Simulation summary

Ti3Mo3Al2C4 in P3m1 by DFT-PBE -> volume of the conventional unit cell (Z = 1) 149.8 Å³
LaGaSe2 in P21/m by DFT-PBEsol -> volume of the conventional unit cell 191.6 Å³, number of formula units Z 2, volume per atom 23.95 Å³
CaYAlO4 in I4mm by DFT-r2SCAN -> volume of the conventional unit cell 156.2 Å³, number of atoms in the cell 14
Eu2CrO4 in I4/mmm by r2SCAN+rVV10 -> volume of the conventional unit cell (Z = 2) 175.3 Å³
Ca4MgTe5 in R-3m by r2SCAN+rVV10 -> volume of the conventional unit cell (hexagonal axes) 925.8 Å³, number of formula units Z 3
NaLiNb2Se6 in R3 by MACE-MPA-0+D3(BJ) (machine-learned potential) -> volume of the conventional unit cell (hexagonal axes) 681.5 Å³, number of formula units Z 3
RuCoAl2 in P4/mmm by PET-OMat-S (machine-learned potential) -> volume of the conventional unit cell 50.74 Å³, number of formula units Z 1
TiZrS3Se in Pm by r2SCAN+D3(BJ) -> volume of the conventional unit cell (6 atoms) 130.2 Å³
CuPt-ordered GaAlAs2 in R3m by DFT-r2SCAN -> volume of the conventional unit cell (hexagonal axes) 273.8 Å³, number of atoms in the cell 12, volume per atom 22.82 Å³
MnAlSn in I4mm by DFT (LDA) -> volume of the conventional unit cell (Z = 2) 87.31 Å³
AlIn2GaN4 in I-4 by LAK -> volume of the conventional unit cell 214.7 Å³, number of atoms in the cell 16
Mo4GaB4 in Immm by DFT-r2SCAN -> volume of the conventional unit cell 193.1 Å³, number of atoms in the cell 18